Computed values

We ran DFT-HSE06 on Cd on the Na site (Cd$_{Na}$) in CsNa$_2$TaS$_4$ (I$\bar{4}$2m) (1-in-8 replacement) and found that its computed maximum gap around the Fermi energy is 2.439 eV, its computed gap between the highest occupied and lowest unoccupied levels is 0.461 eV, its net μ$_{spin}$ per cell is 1 Bohr magnetons and its largest local magnetic moment (spin contribution) is 0.240 Bohr magnetons.

When InAlSb$_2$ (P$\bar{4}$m2) is calculated with evGW0@r2SCAN, the computed maximum gap around the Fermi energy is 1.198 eV and the computed gap between the highest occupied and lowest unoccupied levels is 1.198 eV.

When a neutral Zn vacancy (site 3 of 5) in MgCd2Zn5O8 (Pm) (32-atom cell) is calculated with DD-r2SCANH (remark: doubtful), the computed maximum gap around the Fermi energy is 1.380 eV.